Compound & Space group & Theory & Result \\
\hline
NbTi3Si4 & Pmmm & PBE & cell volume 119.6 Å³; number of atoms in the cell 8 \\
cubic KCdF3 & Pm-3m & PBE & unit cell volume (5 atoms) 89.07 Å³; volume per atom 17.81 Å³ \\
Mg$_{2}$Ge (dimagnesium germanide) & P$\bar{6}$2m & r2SCAN & cell volume (9 atoms) 178.9 Å³; volume per atom 19.87 Å³ \\
Zr10AlIn6Sn & P-31m & SevenNet-l3i5 (machine-learned potential) & cell volume V (18 atoms) 401.9 Å³; volume per atom 22.33 Å³ \\
FeAuAl$_{3}$ & P3m1 & r2SCAN & unit cell volume (5 atoms) 78.40 Å³; volume per atom 15.68 Å³ \\
rock-salt yttrium monotelluride & - & PET-MAD-S 1.6 (machine-learned potential) & volume of the unit cell 233.0 Å³; number of atoms in the cell 8 \\
Mg$_{2}$Al$_{3}$GaO$_{8}$ & R$\bar{3}$m & MACE-MPA-0+D3(BJ) (machine-learned potential) & unit cell volume (hexagonal axes) 410.0 Å³; number of formula units Z 3 \\
Bi$_{3}$AlO$_{6}$ & R3 & MACE-MPA-0 (machine-learned potential) & volume of the unit cell (hexagonal axes) 441.3 Å³; number of formula units Z 3 \\
tetragonal VIr & - & MACE-MPA-0 (machine-learned potential) & unit cell volume 27.64 Å³; number of formula units Z 1 \\
V$_{3}$BC$_{2}$ & C2/m & r2SCAN & unit cell volume (72 atoms) 671.8 Å³ \\
Au$_{2}$N$_{3}$I & R$\bar{3}$m & PBEsol & cell volume V (hexagonal axes) 592.3 Å³; number of formula units Z 6; volume per atom 16.45 Å³ \\
Al$_{3}$SbAs$_{2}$ & P3m1 & PET-OMat-S+D3(BJ) (machine-learned potential) & volume of the unit cell (Z = 1) 148.8 Å³; volume per atom 24.81 Å³ \\
BaHfSe$_{3}$ & Cmcm & PBEsol & conventional cell volume (Z = 4) 572.7 Å³ \\
TaNbP$_{2}$ & Cm & PBE & cell volume V 255.0 Å³; number of atoms in the cell 16 \\
CaNiC2 & Amm2 & r2SCAN & volume of the conventional unit cell (8 atoms) 99.60 Å³ \\
TeS$_{2}$ (tellurium disulfide) & R$\bar{3}$m & rVV10 & cell volume V (hexagonal axes) 231.0 Å³; number of atoms in the cell 9 \\
Sn$_{2}$Si$_{3}$Ge$_{5}$ & Imm2 & r2SCAN & unit cell volume 479.0 Å³; number of formula units Z 2 \\
InGa$_{3}$As$_{2}$N$_{2}$ & Pm & r2SCAN & cell volume (8 atoms) 139.8 Å³ \\
Hf$_{2}$Zr$_{2}$SnS$_{10}$ & P$\bar{3}$m1 & PBE+D3(BJ) & cell volume V (Z = 1) 327.3 Å³ \\
RbTaCl$_{6}$ & C2/c & r²SCAN+rVV10 & conventional cell volume 854.1 Å³; number of atoms in the cell 32 \\
Ca4Ni4Ge3 & Cmcm & r2SCAN & conventional cell volume 843.9 Å³; number of atoms in the cell 44; volume per atom 19.18 Å³ \\
LiTaRuPb & F-43m & LDA & volume of the conventional unit cell 249.1 Å³; number of formula units Z 4 \\
CsHSe & R3m & PET-OMat-S (machine-learned potential) & unit cell volume (hexagonal axes, Z = 3) 323.1 Å³ \\
Ti$_{2}$WSn & Cmcm & PET-OMat-S (machine-learned potential) & volume of the conventional unit cell (Z = 4) 277.6 Å³ \\
CaEr$_{6}$Pt$_{2}$Po$_{2}$ & Imm2 & r2SCAN & unit-cell volume 612.5 Å³; number of formula units Z 2 \\
Co$_{3}$PdNi & Cmcm & MACE-MPA-0 (machine-learned potential) & volume of the conventional unit cell 240.2 Å³; number of atoms in the cell 20; volume per atom 12.01 Å³ \\
NaPSe$_{2}$ & R3m & r2SCAN & unit cell volume (hexagonal axes, 12 atoms) 260.8 Å³ \\
CoVS$_{4}$ & Cmmm & PBE & unit cell volume (Z = 2) 200.2 Å³; volume per atom 16.69 Å³ \\
CsAlMo$_{2}$O$_{8}$ (caesium aluminium molybdate) & P$\bar{3}$m1 & HSE06 & volume of the conventional unit cell 223.8 Å³; number of formula units Z 1 \\
HfZrTa4Mo2C6 & Pm & HSE06 & unit-cell volume 172.1 Å³; number of atoms in the cell 14; volume per atom 12.30 Å³ \\
MnTeO3 & Pnma & r²SCAN+U & unit cell volume 262.8 Å³; number of formula units Z 4; volume per atom 13.14 Å³ \\
Rb2TlInS4 & C222 & r²SCAN+rVV10 & volume of the conventional unit cell (16 atoms) 440.6 Å³ \\